With SCAN, we obtain for Ni2LaP2 (space group I4/mmm, No. 139) (remark: doubtful: it relaxed to a cell whose proportions differ from the given one's by over 8%) a volume of the conventional unit cell (10 atoms) of 158.2 Å³.

With r2SCAN, we obtain for Ru2NiV (space group P4/mmm, No. 123) a cell volume V of 50.28 Å³, a number of atoms in the cell of 4 and a volume per atom of 12.57 Å³.